Computed values

Q: What does r²SCAN+rVV10 give for monolayer SnS on In(101)?
A: The unrelaxed work of separation is 0.500 J/m², the spacing is 3.147 Å, the work function of the contact is 3.934 eV and the change of vacuum level on adding the sheet is -0.086 eV.

Task: estimate the r²SCAN+rVV10 result for a Re (0001) contact to 1L-PtSe2.
Answer: unrelaxed work of separation 1.77 J/m², spacing 2.37 Å and work function of the contact 4.99 eV

Q: What does r²SCAN+rVV10 give for a WSi2 (110) contact to 1L-MoTe2?
A: The unrelaxed work of separation is 0.974 J/m², the spacing is 2.79 Å and the work function of the contact is 4.319 eV.

Q: What does r²SCAN+rVV10 give for a PdBi2 contact to 1L-SnS?
A: The unrelaxed work of separation is 0.422 J/m², the spacing is 3.33 Å, the work function of the contact is 3.84 eV and the change of vacuum level on adding the sheet is 0.0611 eV.

Task: estimate the r²SCAN+rVV10 result for a Pb (111) contact to 1L-ZrSe2.
Answer: unrelaxed work of separation 0.535 J/m², spacing 3.12 Å, work function of the contact 3.86 eV and change of vacuum level on adding the sheet 1.22 eV

Q: What does r²SCAN+rVV10 give for a Pd (111) contact to 1L-PtS2?
A: The unrelaxed work of separation is 1.725 J/m², the spacing is 2.119 Å, the work function of the contact is 5.386 eV and the change of vacuum level on adding the sheet is 0.045 eV.

Task: estimate the r²SCAN+rVV10 result for monolayer SnS on Nb2CS2.
Answer: unrelaxed work of separation 0.408 J/m², spacing 2.996 Å, work function of the contact 5.797 eV and change of vacuum level on adding the sheet -0.877 eV

Task: estimate the r²SCAN+rVV10 result for monolayer PtSe2 on Sn(100).
Answer: unrelaxed work of separation 0.492 J/m², spacing 2.98 Å, work function of the contact 4.16 eV and change of vacuum level on adding the sheet 0.629 eV

Task: estimate the r²SCAN+rVV10 result for monolayer InSe on Ni(100) (remark: the sheet didn't stay whole).
Answer: unrelaxed work of separation 1.836 J/m², spacing 1.985 Å, work function of the contact 5.044 eV and change of vacuum level on adding the sheet -0.477 eV

Task: estimate the r²SCAN+rVV10 result for a Sc (10-10) contact to 1L-SnS (remark: the sheet didn't stay whole).
Answer: unrelaxed work of separation 4.399 J/m², work function of the contact 3.655 eV and change of vacuum level on adding the sheet 0.366 eV

Q: What does r²SCAN+rVV10 give for monolayer MoSi2N4 on NbS2?
A: The unrelaxed work of separation is 0.329 J/m², the spacing is 3.28 Å, the work function of the contact is 6.28 eV and the change of vacuum level on adding the sheet is -0.828 eV.

Task: estimate the r²SCAN+rVV10 result for a Sb (0001) contact to 1L-GaTe.
Answer: unrelaxed work of separation 0.210 J/m², spacing 3.72 Å, work function of the contact 4.07 eV and change of vacuum level on adding the sheet -0.118 eV

Q: What does r²SCAN+rVV10 give for a W (111) contact to 1L-HfSe2?
A: The unrelaxed work of separation is 1.653 J/m², the spacing is 1.961 Å and the work function of the contact is 4.203 eV.

Task: estimate the r²SCAN+rVV10 result for a NiSi2 (110) contact to 1L-SnO.
Answer: unrelaxed work of separation 0.956 J/m², spacing 2.494 Å, work function of the contact 4.750 eV and change of vacuum level on adding the sheet -1.026 eV